Simulation summary

| Crystal | Symmetry | Method | States at the Fermi level [per eV per atom] |
|---|---|---|---|
| Rh5Zn4Ge | P4/mmm | r2SCAN | 0.33 |
| KCuAm2S4 | Cmcm | r2SCAN | 0.60 |
| Sc<sub>4</sub>Ir<sub>3</sub>Zn | No. 166 | r2SCAN | 0.32 |
| NbO<sub>2</sub> | No. 12 | r2SCAN | 0.14 |
| Nb<sub>6</sub>P<sub>2</sub>N | No. 12 | r2SCAN | 0.46 |
| TaCoIr<sub>2</sub> | No. 123 | r2SCAN | 0.47 |
| SrY2Sn9 | P4/mmm | r2SCAN | 0.53 |
| MgPt<sub>2</sub> | No. 141 | r2SCAN | 0.37 |